First-principles data

Ta5N3 (#8) | r2SCAN | density 15.30 g/cm³ | energy above competing phases 53 meV/atom | cohesive energy 7.83 eV/atom | states at Fermi level 0.33 per eV per atom
Li2CoP2O7 (#15) | r2SCAN+U | Curie Weiss temperature -8.0 K
Ga0.4375Al0.5625As/In0.6875Ga0.3125As0.3125P0.6875 on GaAs(001) | HSE06+SOC | electron barrier from the first layer into the second -0.513 eV | hole barrier from the first layer into the second -0.156 eV | calculated first layer's gap 1.96 eV | calculated second layer's gap 1.29 eV
NiCuGa2 (I-4m2) | HSE06 (remark: without LO-TO splitting) | top optical phonon 227 cm⁻¹
C2O5F2 (P41212) | HSE06 | calculated least direct gap 7.24 eV | calculated band gap with spin-orbit coupling 7.20 eV
glassy GeTeSe (atomic ratio Ge:Te:Se = 33:6:61) | r2SCAN+rVV10 (remark: a learned potential made the glass) | density 4.250 g/cm³ | Young's modulus 15.131 GPa | mean coordination 2.643 | mean bond length 2.403 Å | formation energy -0.176 eV/atom
Na5AcO4 (C2/m) | HSE06 | calculated least direct gap 3.53 eV | calculated band gap with spin-orbit coupling 3.46 eV | calculated least direct gap with spin-orbit coupling 3.48 eV
NaCuHfSe3 (#62) | r2SCAN+rVV10 | density 6.41 g/cm³ | energy above competing phases -20 meV/atom | cohesive energy 4.57 eV/atom